Within r²SCAN, AgAu10Ga2 (Fmmm) is found to have a conventional cell volume of 984.4 Å³, a number of formula units Z of 4 and a volume per atom of 18.93 Å³.
Y3Sc2InN6 (P2/m) was studied in B3LYP, where its conventional cell volume equals 162.9 Å³ and its number of atoms in the cell equals 12.